## NdAg2In [Fm-3m]
DFT (r2SCAN) results
real part ε1 of the complex permittivity for 633 nm light: 1.6
optical dielectric constant (imaginary part, 633 nm): 23

## ZnPdZr6 [Pm-3]
DFT (r2SCAN) results
real part ε1 of the complex permittivity for 633 nm light: -16
optical dielectric constant (imaginary part, 633 nm): 27